Calculated properties

At the DFT-r2SCAN level, KLaTiO4 in P4/nmm shows a volume of the conventional unit cell of 198.7 Å³, a number of atoms in the cell of 14 and a volume per atom of 14.19 Å³.

According to DFT-r2SCAN, Zn4Si10O23F2 in C2, no. 5 has a unit cell volume of 1096 Å³ and a number of atoms in the cell of 78.

According to DFT-r2SCAN, MgPt2Ge in Cmcm, no. 63 has a unit cell volume (Z = 4) of 257.6 Å³.

According to DFT-PBEsol, Fe2Rh8Zn2SnPb3 in I4/mmm, no. 139 has a conventional cell volume of 488.3 Å³ and a number of formula units Z of 2.

At the DFT-PBE level, antiperovskite Mn3GaC shows a unit cell volume of 55.14 Å³ and a number of formula units Z of 1.

At the PET-OMAD-S (machine-learned potential) level, Cd2Hg2Zn4P4Br3Cl in Fmm2, no. 42 shows a volume of the unit cell of 1625 Å³ and a number of formula units Z of 4.

According to r²SCAN+rVV10, Cs3SbAt in C2/m has a cell volume V (Z = 4) of 1091 Å³.

According to MACE-MPA-0 (machine-learned potential), Y3Lu2AlO9 in P31m, no. 157 has a unit cell volume of 197.2 Å³ and a number of formula units Z of 1.

According to DFT-HSE06, Sr2VInAl2S8 in P-42m has a conventional cell volume (Z = 1) of 349.0 Å³ and a volume per atom of 24.93 Å³.

According to DFT-r2SCAN, Hf3Ta2Al2Si in Cmcm, no. 63 has a cell volume V (32 atoms) of 584.6 Å³.

At the DFT-PBEsol level, Ba2FePbS6 in P4/mmm shows a cell volume V (10 atoms) of 241.2 Å³.

At the DFT-PBEsol level, Ti2V2Si3 in C2/m, no. 12 shows a cell volume of 196.6 Å³, a number of formula units Z of 2 and a volume per atom of 14.04 Å³.

According to r²SCAN+D4, rutile magnesium fluoride in P4_2/mnm, no. 136 has a unit-cell volume of 64.65 Å³, a number of formula units Z of 2 and a volume per atom of 10.78 Å³.

At the DFT-r2SCAN level, Al2BNAs2 in Cm, no. 8 shows a cell volume V of 182.5 Å³ and a number of atoms in the cell of 12.

According to r²SCAN+rVV10, grumiplucite (Bi2HgS4) in C2/m, no. 12 has a unit cell volume (Z = 4) of 709.8 Å³ and a volume per atom of 25.35 Å³.

At the DFT-PBE level, hexagonal YAlO3 in P63/mmc shows a unit cell volume (10 atoms) of 120.8 Å³.

According to DFT-HSE06, Hg7Si12O24 in P6/mmm, no. 191 has a cell volume V (43 atoms) of 906.4 Å³ and a volume per atom of 21.08 Å³.

According to DFT-PBEsol, Cd5Cu in Pmmm, no. 47 has a volume of the conventional unit cell (Z = 1) of 115.2 Å³.

At the DFT-r2SCAN level, V4ZnAlN2 in P-6m2, no. 187 shows a unit-cell volume (8 atoms) of 91.99 Å³.

According to DFT-HSE06, ferroselite (iron diselenide) has a unit-cell volume of 99.18 Å³ and a number of formula units Z of 2.

At the DFT (LDA) level, HgCd2SSe2 in P3m1, no. 156 shows a conventional cell volume of 127.5 Å³ and a number of formula units Z of 1.

At the r²SCAN+rVV10 level, Pt2Pb in I-42d shows a cell volume V (12 atoms) of 223.6 Å³.

At the DFT-r2SCAN level, Mg3AgAu in Pm-3m, no. 221 shows a unit-cell volume of 284.7 Å³ and a number of atoms in the cell of 15.

At the MACE-MPA-0 (machine-learned potential) level, Sc2AlGaP4 in P3m1, no. 156 shows a unit cell volume of 566.3 Å³ and a number of formula units Z of 3.

At the DFT-PBEsol level, BaReO3 in P6_3mc, no. 186 shows a volume of the conventional unit cell (Z = 2) of 152.9 Å³.

At the r²SCAN+rVV10 level, Zn3Al2Se6 in R3 shows a unit cell volume (hexagonal axes) of 776.8 Å³, a number of formula units Z of 3 and a volume per atom of 23.54 Å³.

According to DFT-PBE, Nb6Rh in Cmmm, no. 65 has a cell volume V of 253.1 Å³, a number of atoms in the cell of 14 and a volume per atom of 18.08 Å³.

According to DFT-r2SCAN, Ca26MnF54 in Fm-3m, no. 225 has a cell volume of 4312 Å³ and a number of atoms in the cell of 324.

At the r²SCAN+rVV10 level, CsTlTiCl6 in P312, no. 149 shows a volume of the unit cell (Z = 1) of 311.8 Å³.

According to r²SCAN+rVV10, potassium tetrachloroplumbate(II) in Pbam, no. 55 has a unit cell volume of 427.3 Å³, a number of atoms in the cell of 14 and a volume per atom of 30.52 Å³.

According to MACE-MPA-0 (machine-learned potential), ordered W0.25Mo0.75N in P-6m2, no. 187 has a unit cell volume of 79.51 Å³ and a number of atoms in the cell of 8.

At the SevenNet-l3i5 (machine-learned potential) level, InAlAsP in R3m, no. 160 shows a unit cell volume (hexagonal axes) of 296.6 Å³, a number of formula units Z of 3 and a volume per atom of 24.72 Å³.